Computed values

When Mg1 Xe2 [#129] is calculated with r2SCAN+rVV10, the states at the Fermi level per eV per atom of its element (Xe 5p) is 0.001.
When Nb5 Ta2 Ti2 [#2] is calculated with DFT (r2SCAN), the nearest neighbours (Nb–Nb) is 2.77 Å, the nearest neighbours (Ti–Nb) is 2.80 Å and the nearest neighbours (Ta–Nb) is 2.82 Å.
When Al1 Ir6 Mg5 [#71] is calculated with DFT (r2SCAN), the density is 12.44 g/cm³, the mean distance to the nearest neighbour is 2.624 Å, the lattice constant a is 4.334 Å, the lattice constant b is 6.173 Å, the lattice constant c is 12.99 Å and the mean distance from the Ir site to its first shell of neighbours is 2.792 Å.
We ran HSE06+SOC on holes in Ga2 Te3 [#44] and found that its Seebeck coefficient at 300 K (doping 1e+18 per cm³) is 519 μV/K, its Seebeck coefficient at 300 K (doping 1e+19 per cm³) is 324 μV/K, its Seebeck coefficient at 300 K (doping 1e+20 per cm³) is 142 μV/K and its Seebeck coefficient at 300 K (doping 1e+21 per cm³) is 22 μV/K.
When Pr1 Ru1 Sn1 [#62] is calculated with DFT (r2SCAN), the colour CIELAB (L*) is 74, the colour CIELAB (a*) is -1, the colour CIELAB (b*) is -2 and the colour CIELAB (C*) is 2.
When holes in K4 N6 O12 Ru1 [#148] is calculated with r2SCAN+SOC (remark: The holes are so heavy that they may hop rather than move in bands, which the calculation assumes), the Seebeck coefficient at 600 K (doping 1e+18 per cm³) is 790 μV/K, the Seebeck coefficient at 600 K (doping 1e+19 per cm³) is 592 μV/K, the Seebeck coefficient at 600 K (doping 1e+20 per cm³) is 394 μV/K and the Seebeck coefficient at 600 K (doping 1e+21 per cm³) is 198 μV/K.
We ran DFT-PBEsol on Pd3 Rh1 [#59] and found that its elastic Debye temperature is 314.8 K.
We ran DFT (r2SCAN) on Au4 Ba3 Ge2 [#12] and found that its nearest neighbours (Au–Ge) is 2.55 Å and its nearest neighbours (Ba–Au) is 3.45 Å.
When WN on GaN(0001) is calculated with DFT (r2SCAN), the interface energy is -0.55 J/m².
When a random alloy of CaVCrO4 [#14] is calculated with r2SCAN+U, the mean sizes of spin moments in atomic spheres (Cr) is 2.42 μB and the mean sizes of spin moments in atomic spheres (V) is 1.49 μB.
We ran DFT (r2SCAN) on Cu3 O6 V1 [#36] (at T = 300 K) and found that its frequency below which heat is carried in 100 nm grains (50%) is 97 cm-1.
When WNbC2 [P31m] is calculated with PET-OMat-S (machine-learned potential), the energy of formation is -0.01 eV per atom.
When Al2 O9 Pu1 Sr3 [#164] is calculated with DFT (r2SCAN), the net moment is 0.00 μB per atom.
We ran r2SCAN+rVV10 on Bi2 Ca2 S1 Sr2 [#139] and found that its gap slope with pressure is -32.7 meV/GPa, its computed gap slope with log volume is 1.28 eV, its computed least direct gap slope with log volume is -3.64 eV and its hydrostatic bulk modulus is 39.2 GPa.
When Y6BiAs5 [C2/m] is calculated with r2SCAN+rVV10, the states at Fermi level with spin-orbit coupling is 0.10 per eV per atom.
When the Pt 4f7/2 core level of PtGe2 [Pnnm] is calculated with hybrid DFT (HSE06), the binding energy from the Fermi level is 70.98 eV.
When In6P3AsSb2 [P3m1] is calculated with M06-HF, the computed band gap is 4.21 eV.
We ran DFT (r2SCAN) on Ga3 Mg1 Pt4 Y2 [#115] and found that its interband ε2 (3 eV) is 7.8 and its interband ε2 (5 eV) is 6.8.
We ran PET-OMat-S (machine-learned potential) on Au6 Cu1 [#139] (remark: doubtful: the cells may differ in a second way, such as a distortion that only some of them made, so their differences needn't come from the stated change) and found that its energy of formation is -0.02 eV per atom.
We ran hybrid DFT (HSE06) on Ti vacancy in CaTi2O5 [Pbam] (site 4e at 0 0 0.24) (remark: further charges may be stable) and found that its transition level below conduction band (+4/+3) is 4.10 eV, its transition level above valence band (+3/+2) is 1.02 eV, its transition level below conduction band (+3/+2) is 3.27 eV, its transition level above valence band (+2/0) is 1.69 eV and its transition level below conduction band (+2/0) is 2.60 eV.
When Cr1 Cu2 Se4 [#121] is calculated with r2SCANh, the computed smallest direct gap is 0.997 eV.
We ran LDA (VWN) on 1T-VTe2 [P-3m1] and found that its density of states within about 0.4 eV of the Fermi level is 0.847 states/eV per atom, its spin polarisation near the Fermi level is 9.60 % and its largest spin moment on one atom is 0.490 μB.
When B1 Na1 O2 [#122] is calculated with HSE06+BSE, the binding energy of the lowest direct exciton is 1.036 eV, the energy of the lowest bright exciton is 7.373 eV and the refractive index at 589 nm with excitons is 1.676. As measured, B1 Na1 O2 (R-3c) has a refractive index of 1.57 (at 589 nm, middle principal value).
When Cu2 La8 Mg1 [#12] is calculated with DFT (r2SCAN), the resistivity times mean free path along worst axis is 26.5 ×10⁻¹⁶ Ω m².
We ran r2SCAN+D4 on the (0 0 1) C26H26O2N10S14 surface [#2] and found that its surface energy is 0.17 J/m².
We ran hybrid DFT (HSE06) on Zn4HfS6 [P2/m] and found that its computed least direct gap is 1.31 eV.
When ScNi2Sn3 [I4/mmm] is calculated with DFT (r2SCAN), the width of hyperbolic range is 0.00 eV and the mean interband ε2 from 800 to 2500 nm is 30.
When Ga6 Sn1 [#125] is calculated with DFT (r2SCAN), the states at Fermi level with spin-orbit coupling is 0.34 per eV per atom.
We ran DFT (r2SCAN) on the (10-14) Al6 O12 Tc1 surface [#148] and found that its work function is 6.93 eV.
We ran hybrid DFT (HSE06) on Ag2 Fr1 Rb1 Te2 [#164] and found that its computed least direct gap is 1.30 eV, its computed band gap with spin-orbit coupling is 1.09 eV and its computed least direct gap with spin-orbit coupling is 1.09 eV.
When Be6 Cr1 Mn2 Nb4 [#166] (double counting: fixed, bands: r2scan, kelvin: 600) is calculated with r2SCAN+DMFT at 600 K with a fixed double counting, the magnetic ions' share of the states at the poorer edge of the gap by DMFT, taken as 0 if there is no gap or a wide band sets it is 0.00 %.
When Cs2ThBr4F2 [C2/m] is calculated with hybrid DFT (HSE06), the computed band gap is 5.32 eV.